DFT results

formula	space group	system	theory	remark	result
Ge3 La2 Ni4 Zn1	P-4m2, #115	-	optB88-vdW	-	density of states within about 0.2 eV of the Fermi energy 0.654 states/eV per atom
Fd-3m ZnGa2O4(100) on Fm-3m MgS(100)	-	-	r2SCAN+rVV10	-	minimum atom–atom distance between film and substrate 1.93 angstrom
Ce1 Cu1 Ga3	I4mm, #107	-	r2SCAN meta-GGA	-	principal component of the electric field gradient at the copper site -0.51 ×10²¹ V/m²; Cu-site field-gradient asymmetry parameter 0.29; magnitude of the Cu quadrupole coupling constant 2.72 MHz; frequency of the uppermost Cu NQR line 1.38 MHz
Lu1 O6 Sb1 Ti1	P312, #149	-	r2SCAN+D3(BJ)	-	heat of formation -2.9 eV per atom
Li1 Mn1 P2 S6	C2, #5	-	r2SCAN+rVV10	-	theoretical min. direct gap 0.40 eV
O5 Ta1 V1	C2/c, #15	-	HSE06 hybrid DFT	-	wavenumber of the lowest-lying optical phonon at the Brillouin zone centre (negative if imaginary) -38.99 cm⁻¹
Li3CuNb4O12	P1	-	r2SCAN meta-GGA	without LO-TO splitting	highest phonon wavenumber at q = 0 (without LO–TO splitting) 872 cm⁻¹
Al1 Ga3 O6	R-3, #148	T = 600 K	r2SCAN meta-GGA	-	lattice thermal conductivity κ<sub>L</sub> in the a direction 5.6 W/m-K; lattice thermal conductivity κ<sub>l</sub> in the b direction 5.6 W/m-K; lattice thermal conductivity along the c axis 6.8 W/m-K